AMSET without the carriers' screening of phonons (r2SCAN's bands fitted to HSE06's, with spin-orbit coupling) gives Ag2BeSiTe4 (I-4, No. 82) a μ_e (AMSET, 600 K) of 68 cm² V⁻¹ s⁻¹, a Seebeck coefficient calculated with AMSET at 600 K and an electron concentration of 10¹⁹ cm⁻³ of -320 uV/K, an AMSET electron mobility along the second-best axis at 600 K of 73 cm² V⁻¹ s⁻¹, a polar optical phonon scattering rate of electrons in the pure crystal at 600 K of 51.7 per ps, a polar optical phonon (POP) fraction of intrinsic electron scattering at 600 K of 85 % and an n-type electrical conductivity from AMSET at a carrier density of 10¹⁹ cm⁻³ and T = 600 K of 78 S/cm.